{"formula": "CaHfIr2Nb", "sg": "#119", "xc": "vdW-DF-C09", "volume of the conventional unit cell (10 atoms) [Å³]": 208.3}
{"formula": "GaIn7S8", "sg": "#8", "xc": "rev-vdW-DF2", "cell volume (32 atoms) [Å³]": 826.3, "volume per atom [Å³]": 25.82}
{"formula": "B2F8In3", "sg": "#166", "xc": "r2SCAN meta-GGA", "conventional cell volume (hexagonal axes, 39 atoms) [Å³]": 673.5}
{"formula": "MnPZr", "sg": "#62", "xc": "PET-OMat-S (machine-learned potential)", "cell volume V (12 atoms) [Å³]": 175.9}
{"formula": "beta-GeTe", "xc": "SCAN", "volume of the conventional unit cell (Z = 4) [Å³]": 207.5}
{"formula": "Cu2GaPd", "sg": "#123", "xc": "HSE06 hybrid DFT", "cell volume V [Å³]": 53.18, "number of formula units Z": 1, "volume per atom [Å³]": 13.29}
{"formula": "B2BeLi3Ni6", "sg": "#166", "xc": "r2SCAN meta-GGA", "unit cell volume (hexagonal axes) [Å³]": 389.2, "number of formula units Z": 3, "volume per atom [Å³]": 10.81}
{"formula": "CuLiN", "sg": "#31", "xc": "SevenNet-0 (machine-learned potential)", "remark": "doubtful: it relaxed to a cell whose proportions differ from the given one's by over 8%", "unit-cell volume [Å³]": 65.25, "number of atoms in the cell": 6}